First-principles data

* Y2AgGa9 in P4/mmm, tetragonal, neutral Ga vacancy defect (VGa) (site 2 of 4), 24-atom supercell, referenced to the pure elements: PBEsol (remark: doubtful) formation energy 1.3 eV
* NbGaF6 in P312, trigonal, neutral F vacancy defect (VF), 24-atom supercell, referenced to the pure elements: SevenNet-0 (machine-learned potential) formation energy 3.9 eV
* YHf2Ni9 in C2/m, monoclinic, neutral Ni vacancy defect (VNi) (site 2 of 3), 36-atom supercell, referenced to the pure elements: r2SCAN+rVV10 (remark: doubtful: it includes the strain energy of another functional's geometry) formation energy 1.1 eV
* VB2F8 in C2/m, monoclinic, neutral B vacancy defect (Va_{B}), 33-atom supercell, referenced to the pure elements: r2SCAN+D3(BJ) formation energy 3.1 eV